Calculations on Ca2 Ga1 O1 Sr1 (P4/mmm, No. 123) with DFT (r2SCAN) yield a states at the Fermi level of 0.57 per eV per atom.